Formula	Space group	Functional	Result
rhombohedral Ag7Zr6F31	R-3	DFT-PBEsol	cell volume V (hexagonal axes, 132 atoms) 1633 Å³
In	Fm-3m	DFT-PBE	cell volume 109.8 Å³; number of atoms in the cell 4
monoclinic HgZnS2	Cm	PBEsol+D3(BJ)	volume of the unit cell 524.1 Å³; number of formula units Z 6; volume per atom 21.84 Å³
Mn16O3TeF24	I222	r2SCAN+U	cell volume V 1154 Å³; number of formula units Z 2
orthorhombic In2Al2P3As	Fmm2	DFT-PBEsol	volume of the unit cell 747.2 Å³; number of atoms in the cell 32; volume per atom 23.35 Å³
MnP-type NiSi	Pnma	PET-OMat-S (machine-learned potential)	cell volume V 96.96 Å³; number of formula units Z 4; volume per atom 12.12 Å³
monoclinic AcNbVO6	C2	r2SCAN+U	unit cell volume 251.3 Å³; number of atoms in the cell 18
hexagonal Ir2Si	P-62m	DFT-PBEsol	unit cell volume 123.9 Å³; number of formula units Z 3; volume per atom 13.77 Å³
PbSiCl6	P312	PBE+D3(BJ)	conventional cell volume (Z = 1) 236.8 Å³
tetragonal Ba2SiO4 (barium orthosilicate)	I-42m	DFT-HSE06	volume of the unit cell 306.9 Å³; number of formula units Z 2
Li2TiWO6	P4/mmm	SevenNet-0 (machine-learned potential)	volume of the unit cell 117.2 Å³; number of atoms in the cell 10; volume per atom 11.72 Å³
tetragonal Hf2TaNbC4	P4/mmm	PET-OMAD-S (machine-learned potential)	unit cell volume 92.28 Å³; number of atoms in the cell 8
L12 ScIn3	-	PET-MAD-S 1.6 (machine-learned potential)	conventional cell volume (Z = 1) 90.27 Å³
tetragonal Fe5Co4Ni	P4/mmm	DFT-r2SCAN	unit cell volume 114.7 Å³; number of atoms in the cell 10; volume per atom 11.47 Å³
rhombohedral Sr2AgO2Br	R-3m	DFT-r2SCAN	unit cell volume (hexagonal axes, 18 atoms) 419.0 Å³
orthorhombic VMoP	Pnma	DFT-r2SCAN	cell volume 158.3 Å³; number of formula units Z 4
monoclinic AgP2 (silver diphosphide)	P21/c	DFT-r2SCAN	volume of the unit cell 227.4 Å³; number of atoms in the cell 12
orthorhombic CuAgSn8	C222	MACE-MPA-0 (machine-learned potential)	unit cell volume (Z = 2) 510.5 Å³
monoclinic GaP2H3	Cc	DFT-r2SCAN	unit cell volume 390.2 Å³; number of atoms in the cell 24
Ca2PdCu	Fm-3m	PET-OMat-S (machine-learned potential)	cell volume V 357.2 Å³; number of formula units Z 4
CaMg2CdTe3Se	Immm	r2SCANh	cell volume V 432.7 Å³; number of formula units Z 2; volume per atom 27.04 Å³
tetragonal CaAl2Te4	I422	PET-OMat-S (machine-learned potential)	volume of the unit cell (14 atoms) 452.0 Å³
tetragonal TaMo4	I4/mmm	vdW-DF3-opt1	unit cell volume (10 atoms) 158.4 Å³
tetragonal Zr2N	P42/mnm	LAK	cell volume V 100.0 Å³; number of formula units Z 2